Hf4CN3 (space group #12), neutral C vacancy (V_C), 48-atom supercell, referenced to the pure elements | PET-OMAD-S (machine-learned potential) | formation enthalpy: 2.20 eV
ordered Zr3In0.75Ga0.25 (space group #123), neutral In vacancy (V_In) (site 2 of 2), 32-atom supercell, referenced to the pure elements | PET-OMat-S (machine-learned potential) | formation enthalpy: 3.27 eV
C3H9F6N3O2V2 (space group #17), neutral H vacancy (Vac_H), 4e site (0.31, 0.12, 0.34), under H-rich conditions | r2SCAN+U+rVV10 | formation enthalpy: 2.50 eV
La9Co2Sn3 (space group #164), neutral La vacancy (V_La) (14-fold site), 28-atom supercell, referenced to the pure elements | SevenNet-0 (machine-learned potential) | formation enthalpy: 1.48 eV
Mo2SbS2 (space group P21/m), neutral Sb vacancy, Sb-rich | r2SCAN | formation enthalpy: 1.76 eV
PdGeS3 (space group #12), neutral Ge vacancy (V_Ge), Ge-rich regime | r2SCAN+rVV10 (remark: ends as S on Ge's site beside a vacancy of S) | formation enthalpy: 3.46 eV
SnTe2 (space group P-3m1), neutral Te vacancy, 27-atom cell, Te-rich | HSE06 (remark: doubtful: it includes the strain energy of another functional's geometry) | formation enthalpy: 0.19 eV
Mn4GeS8 (space group #166), neutral Mn vacancy (V_Mn) (site 1 of 2), 26-atom supercell, referenced to the pure elements | MACE-MPA-0 (machine-learned potential) (remark: doubtful: it relaxed to a cell whose proportions differ from the given one's by over 8%) | formation enthalpy: 0.80 eV
beta-Li3TaO4, neutral Ta vacancy (V_Ta), Ta-rich regime | r2SCAN | formation enthalpy: 14.62 eV
Co4Ni3 (space group #176), neutral Co vacancy (V_Co) (next to 9 Co and 3 Ni), supercell of 28 atoms, under nickel-rich conditions | HSE06 (remark: doubtful: it includes the strain energy of another functional's geometry) | formation enthalpy: 0.50 eV
TaNi7 (space group #225), neutral Ni-on-Ta antisite (Ni_Ta), supercell of 32 atoms, under tantalum-rich conditions | PBEsol | formation enthalpy: 1.50 eV
NbSn2 (space group #70), neutral Sn vacancy (V_Sn), Wyckoff site 16g, x = 0.12, y = 0.12, z = 0.54, tin-rich environment | r2SCAN | formation enthalpy: 2.36 eV